Calculated properties

DFT (r2SCAN) gives the Mössbauer signal from 119Sn nuclei in orthorhombic HfCuZnSn (space group No. 47) a chemical isomer shift of tin relative to SnO₂ or CaSnO₃ of 1.72 mm/s, a quadrupole splitting ΔEQ of Sn of -1.66 mm/s, a Vzz at the Sn nucleus of 19.9 ×10²¹ V/m² and an EFG asymmetry parameter η at the Sn site of 0.19.
DFT (r2SCAN) gives the Mössbauer signal from 119Sn nuclei in hexagonal Ba₃Sr₂Al₅Sn (space group No. 187) a chemical isomer shift of tin relative to SnO₂ or CaSnO₃ of 2.03 mm/s, a quadrupole splitting ΔEQ of Sn of 0.01 mm/s, a Vzz at the Sn nucleus of -0.175 ×10²¹ V/m² and an EFG asymmetry parameter η at the Sn site of 0.00.
r2SCAN+rVV10 predicts that the Mössbauer signal from 119Sn nuclei in monoclinic C₆H₁₄Cl₂N₈Sn (space group No. 14) has a chemical isomer shift of tin relative to SnO₂ or CaSnO₃ of 1.49 mm/s, a quadrupole splitting ΔEQ of Sn of 4.52 mm/s, a Vzz at the Sn nucleus of -54.6 ×10²¹ V/m² and an EFG asymmetry parameter η at the Sn site of 0.06.
DFT (r2SCAN) predicts that the Mössbauer signal from 119Sn nuclei in orthorhombic La₂Cu₂Sn (space group No. 65) has a chemical isomer shift of tin relative to SnO₂ or CaSnO₃ of 1.93 mm/s, a quadrupole splitting ΔEQ of Sn of -1.26 mm/s, a Vzz at the Sn nucleus of 13.9 ×10²¹ V/m² and an EFG asymmetry parameter η at the Sn site of 0.75.
DFT (r2SCAN) predicts that the Mössbauer signal from 119Sn nuclei in trigonal BaZnSnF₆ (space group No. 143) has a chemical isomer shift of tin relative to SnO₂ or CaSnO₃ of 3.94 mm/s, a quadrupole splitting ΔEQ of Sn of 1.31 mm/s, a Vzz at the Sn nucleus of -15.8 ×10²¹ V/m² and an EFG asymmetry parameter η at the Sn site of 0.00.
DFT (r2SCAN) predicts that the Mössbauer signal from 119Sn nuclei in antifluorite magnesium stannide (space group No. 225) has a chemical isomer shift of tin relative to SnO₂ or CaSnO₃ of 1.71 mm/s and a quadrupole splitting ΔEQ of Sn of 0.00 mm/s.
r2SCAN+rVV10 gives the 119Sn Mössbauer spectrum of Sr2Sn3Bi3 (space group P-62m) a chemical isomer shift of tin relative to SnO₂ or CaSnO₃ of 2.73 mm/s, a quadrupole splitting ΔEQ of Sn of 0.78 mm/s, a Vzz at the Sn nucleus of -9.28 ×10²¹ V/m² and an EFG asymmetry parameter η at the Sn site of 0.31.
DFT (r2SCAN) predicts that the 119Sn Mössbauer spectrum of Sc2Pd4GaSn (space group R-3m) has a chemical isomer shift of tin relative to SnO₂ or CaSnO₃ of 1.46 mm/s, a quadrupole splitting ΔEQ of Sn of 0.02 mm/s, a Vzz at the Sn nucleus of -0.27 ×10²¹ V/m² and an EFG asymmetry parameter η at the Sn site of 0.00.
DFT (r2SCAN) gives the Mössbauer signal from 119Sn nuclei in hexagonal CaNi₂Sn (space group No. 194) a chemical isomer shift of tin relative to SnO₂ or CaSnO₃ of 1.54 mm/s, a quadrupole splitting ΔEQ of Sn of -1.93 mm/s, a Vzz at the Sn nucleus of 23.3 ×10²¹ V/m² and an EFG asymmetry parameter η at the Sn site of 0.00.